Simulation summary

At the r2SCAN meta-GGA level, Y₅Ru₄Si₁₄ (yttrium ruthenium silicide) [P2₁/c] shows a nearest-neighbour Ru–Si distance of 2.33 angstrom, a d_NN(Si–Si) of 2.39 angstrom and a nearest-neighbour Y–Si distance of 2.97 angstrom.

According to r2SCAN meta-GGA, intermetallic HfNi₄ [I4/m] (lattice parameters set to TaNi₄ values) has an average DOS within approximately ±0.2 eV of the Fermi level of 0.996 states/eV per atom.